formula	symmetry	case	theory	result
Zn2GeSiP4	I-4	Sb dopant on a Ge site	r²SCAN with HSE06 band edges	300 K emission peak width (FWHM) for capture of a VBM hole by the 0 charge state 0.28 eV
Cu2ZnSnSe2S2	Fmm2	(010) surface, ending in Se over 2 Cu, from the bulk band edges	hybrid DFT (HSE06)	valence band maximum below the vacuum level 6.03 eV
Ba5(BO3)3Br	C2221	-	DFT (r2SCAN)	stiffness matrix element C11 123 GPa; stiffness matrix element C12 42.9 GPa; stiffness matrix element C13 51.0 GPa; stiffness matrix element C22 89.0 GPa; stiffness matrix element C23 50.6 GPa; stiffness matrix element C33 90.2 GPa
Al2NP	Pmc21	C substituting for P, 25% C	WC	calculated largest eigenvalue gap in the neighborhood of the Fermi level 0.456 eV; calculated E_gap (HOMO-LUMO) 0.000 eV